compound; space group; method; result
HfGe3Zr4N2; Fmmm; r²SCAN+SOC; "unit-cell volume 703.4 Å³; number of formula units Z 4; volume per atom 17.59 Å³"
zinc-blende copper monobromide; -; revTPSS; volume of the conventional unit cell (Z = 4) 182.3 Å³
elemental ruthenium (Ru); Fm-3m; DFT (PBEsol); "unit-cell volume 53.48 Å³; number of atoms in the cell 4"
Cd4Mg2S3Se3; P3m1; DFT (PBEsol); unit cell volume (12 atoms) 307.6 Å³
Mn8VW3; P3m1; PET-MAD-S 1.6 (machine-learned potential); unit cell volume (Z = 1) 142.5 Å³
USc3K4S8; R-3m; DFT (r2SCAN); "volume of the unit cell (hexagonal axes) 1156 Å³; number of formula units Z 3; volume per atom 24.09 Å³"
SnNaP; P63mc; HSE06+D3; "unit cell volume 142.7 Å³; number of formula units Z 2"
Ga3AsSb2; P3m1; DFT (PBEsol); "unit cell volume 160.3 Å³; number of formula units Z 1"
SnNbTiC; P-3m1; DFT-LDA; "cell volume (8 atoms) 117.4 Å³; volume per atom 14.67 Å³"
V5Cs2O13; I4mm; DFT (r2SCAN); volume of the unit cell (40 atoms) 714.0 Å³
CrFeSiGe; P21; DFT (PBEsol); "cell volume (Z = 2) 95.48 Å³; volume per atom 11.93 Å³"
ZnNiGe; P4/nmm; DFT (r2SCAN); "conventional cell volume 84.30 Å³; number of atoms in the cell 6"